Simulation summary

MgNaKGeO<sub>4</sub>(100) slab (I-4, tetragonal) by r2SCAN => adsorption energy of whole H2 in r2SCAN -0.18 eV
In<sub>3</sub>GeO<sub>6</sub>(110) slab (Cmc2<sub>1</sub>, orthorhombic) by r2SCAN => adsorption energy of whole H2 in r2SCAN -0.07 eV
ZrHfP(101) slab (Pnma, orthorhombic) by r2SCAN => adsorption energy of whole H2 in r2SCAN -0.41 eV